We ran r2SCAN with spin–orbit coupling on electrons in Ag2CuSbS4 in I-42m (remark: The undoped crystal's own electrons and holes change the coefficient by 10 μV/K or more up to 10¹⁸ per cm³ at 300 K, up to 10¹⁹ at 600 K and up to 10²⁰ at 900 K, and the second set's often at heavier doping and lower temperature too. Those values hang on the gap, and on giving electrons and holes the same relaxation time. r2SCAN usually makes a gap too narrow. HSE06 gives these bands a gap of 0.68 eV) and found that its S at carrier concentration 1e+18 cm⁻³ and T = 600 K is -65 μV K⁻¹, its S at carrier concentration 1e+19 cm⁻³ and T = 600 K is -109 μV K⁻¹ and its S at carrier concentration 1e+20 cm⁻³ and T = 600 K is -129 μV K⁻¹.